{"formula": "YGe2", "sg": "Cmmm, #65", "xc": "r²SCAN", "avg. imaginary dielectric constant from band-to-band transitions (800–2500 nm)": 45.4, "volume-normalized absorption cross-section of a small spherical particle in water, averaged over λ = 700–1350 nm [μm² per μm³]": 4.3, "volume-normalized absorption cross-section of a small spherical particle in water, averaged over λ = 400–700 nm [μm² per μm³]": 15.2}
{"formula": "Mg3NbN3F", "sg": "R3m", "xc": "r²SCAN", "avg. imaginary dielectric constant from band-to-band transitions (800–2500 nm)": 1.1, "volume-normalized absorption cross-section of a small spherical particle in water, averaged over λ = 700–1350 nm [μm² per μm³]": 16.6, "volume-normalized absorption cross-section of a small spherical particle in water, averaged over λ = 400–700 nm [μm² per μm³]": 10.5}